Task: estimate the DFT (r2SCAN) result for CoIrAl$_{2}$ (I4/mmm).
Answer: volume of the conventional unit cell 199.8 Å³ and number of formula units Z 4

Task: estimate the hybrid DFT (HSE06) result for ScRhPt2 (C2/m).
Answer: volume of the unit cell 122.1 Å³ and number of formula units Z 2

Task: estimate the DFT (r2SCAN) result for TiPt6Sn (P4/mmm).
Answer: unit cell volume (Z = 1) 125.6 Å³

Task: estimate the optB88-vdW result for Re$_{5}$Al (Cmmm).
Answer: unit cell volume (Z = 2) 178.5 Å³ and volume per atom 14.88 Å³

Task: estimate the DFT (r2SCAN) result for Y4Pt5Zn (C2/m).
Answer: cell volume V (Z = 2) 408.2 Å³

Q: What does SevenNet-l3i5 (machine-learned potential) give for PbSi$_{7}$C$_{8}$ (P3m1)?
A: The unit cell volume is 181.6 Å³ and the number of atoms in the cell is 16.

Task: estimate the r2SCAN+U result for Mn$_{8}$WSi$_{15}$O$_{40}$ (P$\bar{1}$).
Answer: volume of the conventional unit cell 636.2 Å³ and number of formula units Z 1

Q: What does hybrid DFT (HSE06) give for ordered Ga<sub>0.5</sub>Al<sub>0.5</sub>OHF<sub>2</sub> (Imma, no. 74)?
A: The unit cell volume is 502.8 Å³ and the number of atoms in the cell is 40.

Task: estimate the DFT (r2SCAN) result for PdCu2Al (F-43m).
Answer: unit cell volume (Z = 4) 207.5 Å³

Task: estimate the vdW-DF2 result for Ta3Si (I-4).
Answer: cell volume 572.3 Å³ and number of formula units Z 8

Task: estimate the DFT (PBE) result for ordered In$_{0.5}$Ga$_{0.5}$Sb (P3m1).
Answer: unit-cell volume (4 atoms) 133.0 Å³ and volume per atom 33.26 Å³

Task: estimate the DFT (PBEsol) result for Co$_{3}$PtH (Pm$\bar{3}$m).
Answer: unit-cell volume 48.30 Å³ and number of atoms in the cell 5

Task: estimate the DFT (r2SCAN) result for Fe$_{2}$SnS$_{4}$ (I4).
Answer: volume of the conventional unit cell (14 atoms) 318.2 Å³

Q: What does PET-MAD-S 1.6 (machine-learned potential) give for alpha′-Ag$_{3}$In (Pm$\bar{3}$m)?
A: The unit cell volume is 73.76 Å³, the number of atoms in the cell is 4 and the volume per atom is 18.44 Å³.

Q: What does DFT (PBEsol) give for Sc$_{2}$Si (P6$_{3}$/mmc)?
A: The volume of the conventional unit cell is 110.7 Å³ and the number of atoms in the cell is 6.

Q: What does r2SCAN+rVV10 give for ordered In$_{0.875}$Ga$_{0.125}$P (F$\bar{4}$3m)?
A: The conventional cell volume (64 atoms) is 1586 Å³ and the volume per atom is 24.78 Å³.